Simulation summary

| crystal | space group | case | theory | remark | work function [eV] |
|---|---|---|---|---|---|
| (101)-oriented tetragonal CaIrGe3 surface | I4mm | outermost layer Ge, subsurface Ge and Ir | DFT-r2SCAN | - | 4.59 |
| (0001)-oriented rhombohedral YBi2Se4 surface | R-3m | - | r2SCAN+D4 | - | 4.09 |
| (-111)-oriented triclinic Cu4NiSi2S7 surface | P1 | outermost layer S, subsurface Ni | DFT-r2SCAN | - | 5.80 |
| (001)-oriented orthorhombic Ga2SbTe3 surface | Immm | - | RPBE | - | 4.43 |
| (001)-oriented orthorhombic ZrSn2 surface | Fddd | - | DFT-r2SCAN | - | 3.97 |
| (11-20)-oriented hexagonal Ta4Ni4B3 surface | P-6m2 | spin polarization neglected | DFT-r2SCAN | - | 4.40 |
| (101)-oriented orthorhombic HfFe6Ga6 surface | Immm | outermost layer Ga, subsurface Ga and 4 Fe | DFT-r2SCAN | - | 4.42 |
| (103)-oriented tetragonal CaMnFeP2 surface | I-4m2 | outermost layer Mn, subsurface P | DFT-r2SCAN | - | 3.31 |
| Ca5Pt2 | C2/c | (110) surface, ending in Ca over Pt | DFT-r2SCAN | - | 2.78 |
| indium monoselenide | - | (001) film, about 9 Å thick, with aluminum in place of the outermost indium | DFT (LDA) | - | 4.66 |
| (10-10)-oriented hexagonal GdAgSi surface | P-62m | outermost layer GdAgSi, subsurface Ag | DFT-r2SCAN | - | 3.39 |
| (11-22)-oriented C14 HfAl2 surface | P63/mmc | - | DFT-PBEsol | - | 4.15 |
| (211)-oriented tetragonal thorium tetraboride surface | P4/mbm | outermost layer B, subsurface B and ThB4 | DFT-r2SCAN | - | 3.79 |
| (101)-oriented tetragonal Ag2Cu3 surface | I4/mmm | film 8.2 angstroms in thickness | vdW-DF-cx | - | 4.29 |
| (01-12)-oriented rhombohedral La8IrSe4S3 surface | R-3m | outermost layer La4Se2S2, subsurface La4IrSe2S | r2SCAN+rVV10 | - | 2.20 |
| (001)-oriented tetragonal PdAg2 surface | I4/mmm | film 11.8 angstroms in thickness | r2SCAN+SOC | - | 4.29 |
| (001)-oriented monoclinic La5Pd2O12 surface | C2/m | outermost layer La, subsurface 2 O | DFT-r2SCAN | - | 2.88 |
| (101)-oriented tetragonal HoFe4Al8 surface | I4/mmm | outermost layer Al, subsurface HoFe2Al2 | DFT-r2SCAN | - | 4.11 |
| (10-11)-oriented rhombohedral MnFe3Si4 surface | R3 | outermost layer MnSi, subsurface FeSi | DFT-r2SCAN | - | 4.25 |
| (10-2)-oriented monoclinic BaCaSb4 surface | Pm | outermost layer Sb, subsurface Sb and Ba | r2SCAN+rVV10 | - | 3.26 |
| (10-10)-oriented hexagonal LuAgPb surface | P-62m | outermost layer Pb, subsurface Lu | DFT-r2SCAN | - | 4.27 |
| (110)-oriented monoclinic Cs2NbBr2I4 surface | C2/m | film 13.6 angstroms in thickness | TM | - | 3.73 |
| (111)-oriented L21 Pd2ZrIn surface | - | outermost layer Pd, subsurface Zr | DFT-r2SCAN | - | 4.31 |
| (100)-oriented tetragonal Co2NiCu surface | I-4m2 | film 3.5 angstroms in thickness | DFT-r2SCAN | - | 4.58 |
| (102)-oriented orthorhombic Hf2AlGe3 surface | Amm2 | outermost layer half a layer of Ge, subsurface Ge and Al | DFT-r2SCAN | - | 4.21 |
| (0001)-oriented rhombohedral In3S4 surface | R-3m | - | DFT-r2SCAN | - | 5.28 |
| BaMgInAl2 | Imm2 | (001) surface, ending in half a plane of Ba over Al | DFT-r2SCAN | - | 2.35 |
| MgWMoN4 | P2/m | (001) surface | DFT-r2SCAN | - | 7.01 |
| (10-11)-oriented rhombohedral LaNiCuAl surface | R3m | outermost layer Al, subsurface Ni | DFT-r2SCAN | - | 4.17 |
| SrMnRuAs2 | I-4m2 | (103) surface, ending in Mn over As | DFT-r2SCAN | - | 3.39 |
| (010)-oriented orthorhombic W2GeSi3 surface | Immm | film 4.0 angstroms in thickness | DFT (LDA) | - | 4.61 |
| (10-10)-oriented hexagonal CaZnPb surface | P63mc | film 12.2 angstroms in thickness | DFT-r2SCAN | doubtful | 4.04 |